orthorhombic YZnAl in Ima2 by r2SCAN meta-GGA → nearest neighbours (Zn–Zn) 2.56 Å, nearest neighbours (Zn–Al) 2.59 Å, nearest neighbours (Y–Zn) 3.07 Å
monoclinic PtSeO3 in P21/m by r2SCAN+rVV10 → nearest neighbours (Se–O) 1.69 Å, nearest neighbours (Pt–O) 2.00 Å